Simulation summary

Task: estimate the r²SCAN+rVV10 result for AgGaP2S6 (Pbca).
Answer: hole mass (along a) 2.9 m_e, hole mass (along b) 13 m_e and hole mass (along c) 22 m_e

Q: What does r²SCAN give for Rb2MgHF3 (Immm)?
A: The hole mass (along a) is 1.3 m_e and the hole mass (along b) is 2.2 m_e.

Task: estimate the r²SCAN+rVV10 result for C$_{12}$H$_{12}$N$_2$O$_{16}$Yb$_2$ (P-1, triclinic).
Answer: hole mass (at 13° from b) 5.7 m_e, hole mass (at 13° from a) 10 m_e and hole mass (at 10° from the normal to the ab plane) 24 m_e

Task: estimate the r²SCAN+rVV10 result for Ce$_2$RbS$_8$Sb (Cm, monoclinic).
Answer: hole mass (at 16° from the normal to the bc plane) 3.9 m_e, hole mass (along b) 6.3 m_e and hole mass (at 16° from c) 7.5 m_e

Q: What does r²SCAN give for BaLaNO (Pca2$_1$, orthorhombic)?
A: The hole mass (along c) is 1.5 m_e, the hole mass (along a) is 1.6 m_e and the hole mass (along b) is 5.4 m_e.

Task: estimate the r²SCAN result for Ca$_2$Na$_3$NbS$_6$ (C2/m, monoclinic).
Answer: hole mass (along a) 0.80 m_e, hole mass (along b) 0.86 m_e and hole mass (normal to the ab plane) 2.5 m_e

Task: estimate the r²SCAN result for Cs3LiTi7O16 (P1).
Answer: hole mass (at 6° from [1−10]) 0.70 m_e and hole mass (at 6° from [110]) 1.1 m_e

Task: estimate the r²SCAN+rVV10 result for BaInNaS$_3$ (Cmcm, orthorhombic).
Answer: hole mass (along a) 1.1 m_e, hole mass (along c) 2.1 m_e and hole mass (along b) 3.1 m_e

Task: estimate the r²SCAN+U result for BiF$_6$Fe (R-3, rhombohedral).
Answer: hole mass (in the ab plane) 1.4 m_e and hole mass (along c) 1.4 m_e

Q: What does r²SCAN give for LiBr·H$_2$O (Cmcm, orthorhombic)?
A: The hole mass (along b) is 0.78 m_e, the hole mass (along c) is 1.9 m_e and the hole mass (along a) is 5.1 m_e.

Q: What does r²SCAN+rVV10 give for Al$_5$Sb$_3$Te$_3$ (Pmm2, orthorhombic)?
A: The hole mass (along a) is 0.30 m_e and the hole mass (along c) is 1.8 m_e.

Q: What does r²SCAN+U give for BiCoO$_5$P (P2$_1$/c, monoclinic)?
A: The hole mass (at 2° from the normal to the bc plane) is 9.6 m_e, the hole mass (along b) is 13 m_e and the hole mass (at 2° from c) is 17 m_e.

Task: estimate the r²SCAN result for Ba$_3$CaGe$_2$O$_8$ (P-3m1, trigonal).
Answer: hole mass (in the ab plane) 15 m_e and hole mass (along c) 3.6 m_e

Task: estimate the r²SCAN+U+rVV10 result for CsYMnI<sub>6</sub> (P312).
Answer: hole mass (in the ab plane) 2.8 m_e and hole mass (along c) 19 m_e

Task: estimate the r²SCAN+rVV10 result for C$_{16}$H$_{16}$O$_5$S (P-1, triclinic).
Answer: hole mass (at 2° from [10−1]) 5.2 m_e and hole mass (at 11° from [101]) 42 m_e

Task: estimate the r²SCAN+U result for Li$_2$MoO$_8$P$_2$ (Cc, monoclinic).
Answer: hole mass (along a) 2.5 m_e and hole mass (along b) 3.6 m_e

Q: What does r²SCAN+U give for O$_4$TiV (Pmn2$_1$, orthorhombic)?
A: The hole mass (along a) is 1.8 m_e, the hole mass (along c) is 4.2 m_e and the hole mass (along b) is 33 m_e.

Q: What does r²SCAN give for Ba$_3$O$_{11}$Te$_4$ (P-1, triclinic)?
A: The hole mass (at 21° from the normal to the bc plane) is 5.9 m_e, the hole mass (at 20° from the normal to the ac plane) is 13 m_e and the hole mass (at 23° from [10−1]) is 19 m_e.

Task: estimate the r²SCAN+rVV10 result for C$_{10}$H$_{11}$NO$_3$S (P-1, triclinic).
Answer: hole mass (at 14° from a) 12 m_e and hole mass (at 9° from c) 24 m_e

Q: What does r²SCAN give for Gd3ScO6 (Cmc21)?
A: The hole mass (along c) is 1.3 m_e, the hole mass (along b) is 8.2 m_e and the hole mass (along a) is 8.9 m_e.

Task: estimate the r²SCAN+rVV10 result for C$_{10}$H$_{10}$Br$_2$CdN$_2$S$_2$ (Fdd2, orthorhombic).
Answer: hole mass (along c) 2.0 m_e, hole mass (along a) 2.3 m_e and hole mass (along b) 40 m_e

Q: What does r²SCAN give for Sc4TiO4Se4 (C2/m)?
A: The hole mass (along b) is 0.13 m_e, the hole mass (at 16° from a) is 1.9 m_e and the hole mass (at 16° from the normal to the ab plane) is 5.8 m_e.

Task: estimate the r²SCAN+U+rVV10 result for CoSeO3·H2O (P2_1/c).
Answer: hole mass (at 5° from the normal to the ab plane) 2.0 m_e, hole mass (at 5° from a) 4.2 m_e and hole mass (along b) 48 m_e

Task: estimate the r²SCAN+rVV10 result for SSe$_2$Y$_2$ (Immm, orthorhombic).
Answer: hole mass (along a) 0.25 m_e, hole mass (along b) 0.77 m_e and hole mass (along c) 1.3 m_e

Q: What does r²SCAN give for Rb2Cu3F8 (C2/m)?
A: The hole mass (along c) is 5.8 m_e.

Q: What does r²SCAN+U+rVV10 give for Cl$_2$FeO$_2$Sn$_2$ (C2/m, monoclinic)?
A: The hole mass (at 17° from [101]) is 1.6 m_e, the hole mass (at 10° from [10−1]) is 2.8 m_e and the hole mass (along b) is 3.3 m_e.

Q: What does r²SCAN+rVV10 give for C7H15NO3 (P21)?
A: The hole mass (along c) is 36 m_e.

Task: estimate the r²SCAN+rVV10 result for KCrP2Se2S5 (C2).
Answer: hole mass (at 7° from [101]) 1.9 m_e, hole mass (at 22° from c) 2.4 m_e and hole mass (along b) 31 m_e

Task: estimate the r²SCAN result for Cu$_2$NbO$_8$SmSr$_2$ (I4/mcm, tetragonal).
Answer: hole mass (in the ab plane) 0.42 m_e

Task: estimate the r²SCAN result for Cr$_2$MnNa$_2$Se$_6$ (C2/m, monoclinic).
Answer: hole mass (along b) 1.1 m_e, hole mass (along a) 1.1 m_e and hole mass (normal to the ab plane) 18 m_e

Task: estimate the r²SCAN result for BiNa$_2$O$_6$Pa (R3, rhombohedral).
Answer: hole mass (in the ab plane) 1.1 m_e and hole mass (along c) 1.1 m_e

Task: estimate the r²SCAN result for O$_7$P$_2$PbZn (P2$_1$/c, monoclinic).
Answer: hole mass (along b) 1.5 m_e, hole mass (at 25° from a) 11 m_e and hole mass (at 25° from [101]) 16 m_e